Simulation summary

CdZnSn2O6 in R3 by PBEsol -> cell volume (hexagonal axes, 30 atoms) 376.5 Å³
SnGa2Co3 in Cmmm by r2SCAN -> cell volume (Z = 2) 179.9 Å³
VTiO3 in R3c by HSE06 (remark: not the ground state) -> cell volume (hexagonal axes) 311.6 Å³, number of atoms in the cell 30
Li3BiO3 in R-3 by r2SCAN -> cell volume (hexagonal axes, 42 atoms) 557.3 Å³